Computed values

| Compound | Space group | System | Theory | Result |
|---|---|---|---|---|
| Cs2KMnO4 | No. 31 | - | r²SCAN+U | mass density 4.16 g/cc; E_hull (compound itself excluded from the hull) 22 meV atom⁻¹ |
| Hg2(HF2)F·2H2O | No. 65 | - | r²SCAN+D4 | mass density 4.72 g/cc |
| BaPt2Cd2 | No. 139 | - | r²SCAN+rVV10 | calculated band gap Eg 0.00 eV |
| LiAl(CN2)2 | No. 12 | - | r²SCAN+rVV10 | calculated band gap Eg 3.80 eV |
| perovskite cesium calcium chloride | - | ion: Cl, by: vacancy | the learned potential PET-MAD (on structures that it relaxed and DFT didn't) | Cl vacancy migration barrier from a machine-learned potential 0.43 eV; MLIP migration energy for three-dimensional vacancy-mediated Cl diffusion 0.43 eV |
| KCaCrF6 | P321 | - | PBE+U | enthalpy of formation -3.46 eV/atom |
| Cu2O | Pn-3m | - | RPBE | lowest zone-centre optic mode frequency (negative when imaginary) 78.08 cm-1 |
| L12 Pt3Ni | - | +0.5% biaxial strain in the (001) plane | GGA-PBE | mean atomic volume 14.6 Å3/atom |